Task: estimate the PBE0 result for Sr2(VO)3(SeO3)5 in Pnma.
Answer: conventional cell volume (112 atoms) 1658 Å³ and volume per atom 14.80 Å³

Task: estimate the HSE result for ZnCd3O2S2 in C2.
Answer: conventional cell volume 303.2 Å³ and number of atoms in the cell 16

Task: estimate the GGA-PBEsol result for TaRu in P4/mmm.
Answer: conventional cell volume (2 atoms) 31.03 Å³

Q: What does GGA-PBEsol give for Hg5BeS3Se3 in #156?
A: The conventional cell volume (12 atoms) is 302.3 Å³.

Task: estimate the r²SCAN result for Ag2In2GaSn3 in C222.
Answer: conventional cell volume 373.0 Å³ and number of atoms in the cell 16

Task: estimate the PET-OMat-S (machine-learned potential) result for 15R-SiC in R3m.
Answer: conventional cell volume (hexagonal axes, Z = 15) 314.7 Å³

Q: What does GGA-PBEsol give for IrNi3GeSi3 in #6?
A: The conventional cell volume is 102.8 Å³ and the number of formula units Z is 1.

Task: estimate the r²SCAN result for CuPtPSe2 in #36.
Answer: conventional cell volume 370.4 Å³ and number of formula units Z 4

Q: What does r²SCAN give for Hf6NiAs2 in #189?
A: The conventional cell volume is 168.3 Å³ and the number of formula units Z is 1.

Task: estimate the PBE+D3(BJ) result for ordered Al0.75Ga0.25Te0.5Se0.5 in #156.
Answer: conventional cell volume 218.9 Å³ and number of atoms in the cell 8

Task: estimate the GGA-PBEsol result for BaSc2HfO6 in #123.
Answer: conventional cell volume 127.1 Å³, number of formula units Z 1 and volume per atom 12.71 Å³

Q: What does r²SCAN give for TiW in #57?
A: The conventional cell volume (Z = 12) is 388.3 Å³.

Task: estimate the GGA-PBEsol result for LiCaTl2 in F-43m.
Answer: conventional cell volume 397.2 Å³ and number of atoms in the cell 16

Task: estimate the GFN1-xTB (tight binding) result for PbSi2N4 in Imma.
Answer: conventional cell volume (28 atoms) 297.6 Å³

Q: What does HSE give for Zn2AlBiO6 in #146?
A: The conventional cell volume (hexagonal axes, 30 atoms) is 324.9 Å³.

Q: What does GGA-PBEsol give for SnSi3C4 in P3m1?
A: The conventional cell volume is 93.36 Å³, the number of formula units Z is 1 and the volume per atom is 11.67 Å³.